Computed values

aragonite (calcium carbonate) / DFT-r2SCAN / distance between the nearest carbon and oxygen atoms 1.28 Å / distance between the nearest calcium and oxygen atoms 2.40 Å
CsMo(AsO$_{4}$)$_{2}$ in #2 / r²SCAN+U / distance between the nearest arsenic and oxygen atoms 1.63 Å / distance between the nearest molybdenum and oxygen atoms 1.90 Å / distance between the nearest cesium and oxygen atoms 3.17 Å
Ca$_{3}$Au$_{4}$Sn in #166 / DFT-r2SCAN / distance between the nearest calcium and gold atoms 3.01 Å / distance between the nearest gold and tin atoms 3.11 Å
La$_{2}$Au$_{3}$GaGe$_{4}$ in #115 / DFT-r2SCAN / distance between the nearest gold and germanium atoms 2.50 Å / distance between the nearest gallium and germanium atoms 2.63 Å / distance between the nearest lanthanum and germanium atoms 3.40 Å
Zr$_{4}$Ti$_{3}$ in #176 / DFT-r2SCAN / shortest Ti–Ti bond length 2.88 Å / distance between the nearest zirconium and titanium atoms 2.94 Å / shortest Zr–Zr bond length 3.10 Å
Rb3Tl2AgBr6 in C2/m / r²SCAN+rVV10 / distance between the nearest silver and bromine atoms 2.97 Å / distance between the nearest thallium and bromine atoms 3.27 Å / distance between the nearest rubidium and bromine atoms 3.32 Å
ZnVP2O7 in P-1 / r²SCAN+U / distance between the nearest phosphorus and oxygen atoms 1.50 Å / distance between the nearest zinc and oxygen atoms 2.00 Å / distance between the nearest vanadium and oxygen atoms 2.11 Å
Hf2TaC3 in Pnma / DFT-r2SCAN / distance between the nearest tantalum and carbon atoms 2.25 Å / distance between the nearest hafnium and carbon atoms 2.28 Å
Sc$_{2}$Pt$_{2}$GaGe$_{3}$ in #8 / DFT-r2SCAN / distance between the nearest platinum and germanium atoms 2.52 Å / shortest Ge–Ge bond length 2.54 Å / distance between the nearest platinum and gallium atoms 2.60 Å / distance between the nearest scandium and platinum atoms 2.75 Å / distance between the nearest scandium and germanium atoms 2.79 Å
Sr2RhIrAl4 in Amm2 / DFT-r2SCAN / distance between the nearest iridium and aluminum atoms 2.53 Å / distance between the nearest rhodium and aluminum atoms 2.53 Å / distance between the nearest strontium and rhodium atoms 3.05 Å / distance between the nearest strontium and iridium atoms 3.07 Å
CsPaGeO$_{5}$ in #15 / DFT-r2SCAN / distance between the nearest germanium and oxygen atoms 1.77 Å / distance between the nearest protactinium and oxygen atoms 2.11 Å / distance between the nearest cesium and oxygen atoms 2.86 Å
C12H12Cu2N8 in P21/c / r²SCAN+rVV10 / distance between the nearest carbon and hydrogen atoms 1.09 Å / distance between the nearest carbon and nitrogen atoms 1.17 Å / distance between the nearest copper and nitrogen atoms 1.87 Å